Calculated properties

## KPb2SbTe4 (space group R-3m)
r2SCAN+rVV10 results
volume: 35 Å³ per atom